First-principles data

| compound | symmetry | case | method | remark | result |
|---|---|---|---|---|---|
| Be2SnSiAs4 | I-4 | antisite Si on the Be sublattice (Si_Be), site 2a at 0 0 0 | DD-RSH-CAM | further charges may be stable | E(+2/+1) - E_VBM 1.22 eV; E_CBM - E(+2/+1) 0.12 eV; E(+1/0) - E_VBM 1.31 eV; E_CBM - E(+1/0) 0.03 eV |
| LiCo(SO4)F | P-1 | at 300 K | r2SCAN+U | - | κL 3.3 W/m·K; phonon thermal conductivity of the isotopically pure crystal 3.3 W/m·K; lattice thermal conductivity of a polycrystal with 100 nm grains 2.6 W/m·K; phonon thermal diffusivity 1.3 mm²/s; isochoric heat capacity per unit volume 2.57 MJ/(m³ K); heat-capacity-weighted mean anharmonic linewidth relative to frequency (%) 2.9 |
| Ca3InSn3 | C2/m | - | DFT (r2SCAN) | - | density of states at the Fermi level with spin-orbit coupling 0.40 per eV per atom |
| sodium bismuth sulfide Na3BiS4 | I-43m | - | r2SCANh | - | calculated band gap Eg 1.82 eV |